Computed values

According to WC, In3Ni3RuTi (No. 38) (remark: doubtful: it includes the strain energy of another functional's geometry) has an E_f of -0.16 eV atom⁻¹.

At the SevenNet-0 (machine-learned potential) level, ZrHf2Sc9 (No. 71) (-2.25% uniaxial strain along [010], other dimensions held) (remark: without LO-TO splitting) shows a highest-frequency Γ mode without LO–TO splitting of 161 cm⁻¹.

According to r2SCAN+rVV10 with HSE06 band edges, the point defect V_Tl in HfTl2Se3 (No. 11) (site 2e at 0.06 0.25 0.16, in the growth that favours it most) has a formation energy with the Fermi level at midgap of -0.29 eV.

At the r2SCAN+rVV10 level, Mo2ScTlO8 (No. 164) shows an E_f of -2.39 eV atom⁻¹.

At the r²SCAN level, Y2BaGeN4 (No. 63) (at 600 K) shows a wavenumber below which modes carry 50% of the heat in a polycrystal with 100 nm grains of 93 cm⁻¹ and a wavenumber below which modes carry 90% of the heat in a polycrystal with 100 nm grains of 316 cm⁻¹.

According to r2SCAN+U, Sr3Fe2PtO9 (P-3m1) (remark: has imaginary modes) has a frequency of the most unstable phonon mode of -112 cm⁻¹.

At the MACE-MPA-0 (machine-learned potential) level, InAuRb2Br4 (No. 10) shows an E_f of -1.14 eV atom⁻¹.

At the r²SCAN level, Ti3VGa2 (Cmmm) shows a principal component of the electric field gradient at the vanadium site of -1.07 ×10²¹ V/m², a V quadrupolar asymmetry parameter η_Q of 0.78, a V quadrupolar coupling magnitude of 1.35 MHz, a frequency of the uppermost V NQR line of 0.270 MHz, a principal component of the electric field gradient at the gallium site of 1.64 ×10²¹ V/m² and a Ga quadrupolar asymmetry parameter η_Q of 0.01.

According to r²SCAN, Sc3GeS2 (No. 71) has a bulk modulus B of 94 GPa.

At the DD-r2SCANH with spin-orbit coupling level, AcNaS2 (No. 141) shows a computed E_g of 4.25 eV.

At the r²SCAN level, Ag3RuI2F6 (C2/m) shows a ⟨μ_spin(Ru)⟩ including induced moments of 3 μB.

At the r²SCAN level, Y3Ir2Ge2 (Pbcm) shows a Fermi-level DOS projected onto Y 4d orbitals (per eV per Y atom) of 0.60, a Fermi-level DOS projected onto Ir 5d orbitals (per eV per Ir atom) of 0.27, a Fermi-level DOS projected onto Ge 4s orbitals (per eV per Ge atom) of 0.017 and a Fermi-level DOS projected onto Ge 4p orbitals (per eV per Ge atom) of 0.25.

According to r²SCAN, Pt3TiCa2Ge4 (No. 115) has an E_f of -0.82 eV atom⁻¹.

At the r2SCAN+U level, weberite-type CrNiAg2F7 shows an electron effective mass along the a axis of 0.82 m_0 and a m_e* along b of 30 m_0.

According to r2SCAN+rVV10, trinickel phosphide (110)/aluminum(100) has an interfacial work of separation of 2.88 J m-2, a d_min (film–substrate) of 2.29 angstrom and a work function of Ni3P minus that of Al of 0.52 eV.

According to r²SCAN, the (010) AgY2S surface (No. 63) has a work function φ of 2.61 eV.

At the r²SCAN level, RhMgY (No. 62) shows an interband ε_2 at 0.5 eV of 47, an interband ε_2 at 0.75 eV of 36, an interband ε_2 at 1 eV of 38, an interband ε_2 at 1.25 eV of 32, an interband ε_2 at 1.5 eV of 25 and an interband ε_2 at 2 eV of 20.

According to r2SCAN+rVV10, PtCoO2(01-12)/scandium oxysulfide (0001) (remark: this method failed a lab check: work of separation) has an interfacial work of separation of 1.41 J m-2.

According to r²SCAN, the (010) surface of Cd3(BO3)2 (Pnnm) (ending in O over B, 2 O and 3 Cd) has a Δz of surface O (positive away from the slab center) of -0.15 angstrom.

According to r2SCAN with HSE06's shift, non-crystalline Te0.59Ge0.28Sb0.07Si0.06 (remark: a learned potential made the glass) has a n(1550 nm) of 4.396.

At the r2SCAN+rVV10 level, Nd2SiS (No. 141) shows a ρ of 5.62 g/cc, a signed distance to the hull of all other phases (positive above) of 25 meV atom⁻¹ and a DOS(E_F) of 0.23 per eV per atom.

At the GGA-PBEsol level, RhNb2Ta3 (No. 123) shows a C33 of 316.3 GPa, a C44 of 62.75 GPa, a free-carrier plasma energy averaged over all directions of 5.796 eV, a basal-plane Drude plasma energy ħω_p of 6.307 eV, an unscreened plasma frequency along c of 4.609 eV and an orientationally averaged ρλ figure of merit of 8.673 10⁻¹⁶ Ω m².

According to r2SCAN+rVV10 with HSE06 band edges, the point defect In_Cd in Cd3Se2S (No. 9) (site 4a at 0.0 0.24 0.51, in the growth that favours it most) has a formation energy with the Fermi level at midgap of -0.51 eV.

At the r2SCAN + spin-orbit coupling level, hole carriers in GaCaLiN2 (No. 14) shows a Seebeck coefficient S at T = 900 K and doping concentration 1e+18 cm⁻³ of 762 uV/K, a Seebeck coefficient S at T = 900 K and doping concentration 1e+19 cm⁻³ of 564 uV/K, a Seebeck coefficient S at T = 900 K and doping concentration 1e+20 cm⁻³ of 367 uV/K and a Seebeck coefficient S at T = 900 K and doping concentration 1e+21 cm⁻³ of 178 uV/K.